{"formula": "trigonal CsMgMn2Cl8", "sg": "#147", "xc": "r2SCAN+U+rVV10", "energy above hull [meV/atom]": 110, "states at Fermi level [per eV per atom]": 0.78, "unenhanced Sommerfeld coefficient [mJ/(mol K²)]": 22.0, "density [g/cm³]": 2.92}
{"formula": "orthorhombic BaYbMgAs2", "sg": "#36", "xc": "r2SCAN+rVV10", "energy above hull [meV/atom]": 0.0, "cohesive energy [eV/atom]": 3.80, "states at Fermi level [per eV per atom]": 0.30, "unenhanced Sommerfeld coefficient [mJ/(mol K²)]": 3.50, "density [g/cm³]": 5.89, "formation energy with spin-orbit coupling [eV/atom]": -1.309}
{"formula": "cubic Co10GaB3", "sg": "#225", "xc": "DFT-r2SCAN", "energy above hull [meV/atom]": 64, "cohesive energy [eV/atom]": 4.99, "states at Fermi level [per eV per atom]": 0.92, "unenhanced Sommerfeld coefficient [mJ/(mol K²)]": 30.4, "density [g/cm³]": 8.27}
{"formula": "rhombohedral Ba6Al5N", "sg": "#167", "xc": "DFT-r2SCAN", "energy above hull [meV/atom]": 44, "cohesive energy [eV/atom]": 3.32, "states at Fermi level [per eV per atom]": 0.53, "unenhanced Sommerfeld coefficient [mJ/(mol K²)]": 14.9, "density [g/cm³]": 4.02}
{"formula": "orthorhombic Co5Ga3Ge2", "sg": "#63", "xc": "DFT-r2SCAN", "energy above hull [meV/atom]": 56, "cohesive energy [eV/atom]": 4.09, "states at Fermi level [per eV per atom]": 0.52, "unenhanced Sommerfeld coefficient [mJ/(mol K²)]": 12.1, "density [g/cm³]": 8.35}
{"formula": "tetragonal YMn2GeSi", "sg": "#107", "xc": "DFT-r2SCAN", "energy above hull [meV/atom]": 4, "cohesive energy [eV/atom]": 4.43, "states at Fermi level [per eV per atom]": 0.69, "unenhanced Sommerfeld coefficient [mJ/(mol K²)]": 8.10, "density [g/cm³]": 5.72}
{"formula": "La2Ni3Ge5", "sg": "Ibam", "xc": "DFT-r2SCAN", "energy above hull [meV/atom]": 10, "cohesive energy [eV/atom]": 4.81, "states at Fermi level [per eV per atom]": 0.35, "unenhanced Sommerfeld coefficient [mJ/(mol K²)]": 8.3, "density [g/cm³]": 7.69}
{"formula": "cubic Zr4C3N", "sg": "#221", "xc": "DFT-r2SCAN", "energy above hull [meV/atom]": 0.0, "cohesive energy [eV/atom]": 7.58, "states at Fermi level [per eV per atom]": 0.19, "unenhanced Sommerfeld coefficient [mJ/(mol K²)]": 3.52, "density [g/cm³]": 6.72}